Computed values

AgHgZnInSeS3 [P1] by r²SCAN => unit cell volume 194.5 Å³, number of atoms in the cell 8
CaSb2 (calcium antimonide) [P2_1/m] by r2SCAN+rVV10 => unit cell volume (6 atoms) 172.1 Å³, volume per atom 28.68 Å³
LuInO3 (lutetium indium oxide) [C2/m] by MACE-MPA-0 (machine-learned potential) => unit cell volume 277.9 Å³, number of formula units Z 4
In4GeSb2Se [I-42m] by vdW-DF2 => unit cell volume (Z = 2) 594.3 Å³